Calculated properties

Within hybrid DFT (HSE06), tetragonal Rb2CdSnTe4 in No. 121 is found to have a computed band gap of 1.51 eV.
Within DFT (r2SCAN), trigonal Sr2ZnCoO2S2 in No. 156 is found to have an electron density of states mass of 6.7 m_e, an effective density of conduction states at 300 K of 4.4e+20 per cm³, a distance to the next conduction band of its spin of 0.22 eV, a hole mass of 6.1 m_e, a hole density of states mass of 6.3 m_e and an effective density of valence states at 300 K of 4e+20 per cm³.
Within DFT (r2SCAN), tetragonal RuAl2 in No. 139 is found to have a rms displacement at 298 K (Ru, c) of 0.062 Å, a rms displacement at 298 K (Ru, perpendicular to c) of 0.048 Å, a rms displacement at 298 K (Al, c) of 0.064 Å and a rms displacement at 298 K (Al, perpendicular to c) of 0.068 Å.
Within DFT (r2SCAN), the V_O–Ti_Hf complex in tetragonal HfSiO4 in No. 141 (remark: some electrons of Ti_Hf–v_O(-3) may be the host's own) is found to have a transition level above valence band (-2/-3) of 5.93 eV.
The V_C defect in T2-MgAl2C2 was studied in r2SCAN with HSE06 band edges, where its transition level above valence band (+2/+1) equals 1.70 eV, its transition level below conduction band (+2/+1) equals 0.80 eV, its transition level above valence band (+1/0) equals 1.88 eV, its transition level below conduction band (+1/0) equals 0.62 eV, its transition level above valence band (0/-1) equals 2.23 eV and its transition level below conduction band (0/-1) equals 0.27 eV.
Within DFT (r2SCAN), tetragonal Ca8AuP5 in No. 82 is found to have an electron mass (in the ab plane) of 2.0 m_e and an electron mass (along c) of 3.4 m_e.
The Nb_Hf defect in hexagonal BaHfSi3O9 in No. 188 was studied in hybrid DFT (HSE06) (remark: further charges may be stable), where its transition level above valence band (+1/0) equals 3.89 eV, its transition level below conduction band (+1/0) equals 2.59 eV, its transition level above valence band (0/-1) equals 5.25 eV and its transition level below conduction band (0/-1) equals 1.22 eV.
Na4Ga3Ge3O12Br sodalite (for T = 300 K) was studied in DFT (r2SCAN), where its lattice thermal conductivity equals 3.2 W/(m K), its isotopically pure lattice thermal conductivity equals 3.3 W/(m K), its lattice thermal conductivity in 100 nm grains equals 2.0 W/(m K), its lattice thermal diffusivity equals 1.7 mm²/s, its isochoric heat capacity equals 1.89 MJ/(m³ K) and its heat capacity weighted anharmonic linewidth percent of frequency equals 2.4.
Within r2SCAN+rVV10, Ni3Ge (111) [Pm-3m]/TeO2 (101) [P4_12_12] (remark: this method failed a lab check: work of separation) is found to have a work of separation of 1.02 J/m².
Within rev-vdW-DF2, triclinic Hg5S4O14 in No. 2 is found to have a formation energy of -0.99 eV per atom.
monoclinic Gd2B5 in No. 14 was studied in DFT (r2SCAN) (remark: metallic, and in good metals electrons carry most of the heat), where its bulk over shear modulus equals 1.32, its longitudinal sound speed equals 6.12 km/s, its transverse sound speed equals 3.76 km/s, its mean sound speed equals 4.15 km/s, its Debye temperature equals 528 K and its minimum lattice thermal conductivity equals 1.4 W/(m K).
Within r2SCAN+SOC, L10 NiCu is found to have an orbital moments (spins along c, Ni) of 0.031 μB, an orbital moments (spins along c, Cu) of 0.003 μB, an orbital moments (spins along a, Ni) of 0.035 μB and an orbital moments (spins along a, Cu) of 0.002 μB.